Computed values

| formula | space group | functional | remark | result |
|---|---|---|---|---|
| CdAg2SiS4 | I-42m, tetragonal | r²SCAN | signs depend on the cell's orientation | ions' part of the Pockels coefficient (r41) 1.70 pm/V; ions' part of the Pockels coefficient (r63) 1.09 pm/V |
| HfZr3O8 | I-42m | r²SCAN | signs depend on the cell's orientation | ions' part of the Pockels coefficient (r41) 0.38 pm/V; ions' part of the Pockels coefficient (r63) 0.23 pm/V |
| lithium metaborate | I-42d, tetragonal | r²SCAN | signs depend on the cell's orientation | ions' part of the Pockels coefficient (r63) 1.37 pm/V; ions' part of the Pockels coefficient (r41) 0.41 pm/V |
| wurtzite lanthanum mononitride | P63mc, hexagonal | r²SCAN | signs depend on the cell's orientation | ions' part of the Pockels coefficient (r33) -5.76 pm/V; ions' part of the Pockels coefficient (r13) 5.73 pm/V; ions' part of the Pockels coefficient (r51) 1.43 pm/V |
| SnGa2MgAs4 | I-42m, tetragonal | r2SCAN and r2SCAN+rVV10 | signs depend on the cell's orientation | ions' part of the Pockels coefficient (r63) 1.05 pm/V; ions' part of the Pockels coefficient (r41) 1.19 pm/V |
| MoW2S6 | P3m1, trigonal | r2SCAN and r2SCAN+rVV10 | signs depend on the cell's orientation | ions' part of the Pockels coefficient (r51) -0.01 pm/V; ions' part of the Pockels coefficient (r22) 0.04 pm/V; ions' part of the Pockels coefficient (r33) -0.01 pm/V; ions' part of the Pockels coefficient (r13) 0.00 pm/V |
| ZnAl2TeSe3 | P1 | r2SCAN and r2SCAN+rVV10 | signs depend on the cell's orientation | ions' part of the Pockels coefficient (r41) -0.27 pm/V; ions' part of the Pockels coefficient (r52) -0.27 pm/V; ions' part of the Pockels coefficient (r63) -0.13 pm/V; ions' part of the Pockels coefficient (r11) -0.20 pm/V; ions' part of the Pockels coefficient (r53) -0.18 pm/V; ions' part of the Pockels coefficient (r23) -0.04 pm/V |
| Al2CaSiN4 | Pmn21, orthorhombic | r²SCAN | signs depend on the cell's orientation | ions' part of the Pockels coefficient (r23) 0.51 pm/V; ions' part of the Pockels coefficient (r42) 0.43 pm/V; ions' part of the Pockels coefficient (r51) 0.37 pm/V; ions' part of the Pockels coefficient (r13) 0.36 pm/V |
| MgCaBaSbAs | Cmc21, orthorhombic | r2SCAN and r2SCAN+rVV10 | signs depend on the cell's orientation | ions' part of the Pockels coefficient (r33) 1.38 pm/V; ions' part of the Pockels coefficient (r51) 0.10 pm/V; ions' part of the Pockels coefficient (r13) -0.12 pm/V; ions' part of the Pockels coefficient (r42) -0.45 pm/V; ions' part of the Pockels coefficient (r23) -0.25 pm/V |
| Zn4KSb3O12 | R3, rhombohedral | r²SCAN | signs depend on the cell's orientation | ions' part of the Pockels coefficient (r33) 0.20 pm/V; ions' part of the Pockels coefficient (r11) 0.06 pm/V; ions' part of the Pockels coefficient (r13) -0.13 pm/V; ions' part of the Pockels coefficient (r41) -0.12 pm/V; ions' part of the Pockels coefficient (r22) 0.01 pm/V; ions' part of the Pockels coefficient (r51) -0.20 pm/V |
| SnZrCa2O6 | R3, rhombohedral | r²SCAN | signs depend on the cell's orientation | ions' part of the Pockels coefficient (r33) 2.74 pm/V; ions' part of the Pockels coefficient (r22) -0.25 pm/V; ions' part of the Pockels coefficient (r11) 0.15 pm/V; ions' part of the Pockels coefficient (r13) 0.11 pm/V; ions' part of the Pockels coefficient (r51) 0.10 pm/V; ions' part of the Pockels coefficient (r41) 0.00 pm/V |
| Sr2C3 | Fdd2, orthorhombic | r²SCAN | signs depend on the cell's orientation | ions' part of the Pockels coefficient (r33) 1.06 pm/V; ions' part of the Pockels coefficient (r42) -0.18 pm/V; ions' part of the Pockels coefficient (r23) 0.03 pm/V; ions' part of the Pockels coefficient (r13) 1.30 pm/V; ions' part of the Pockels coefficient (r51) 0.31 pm/V |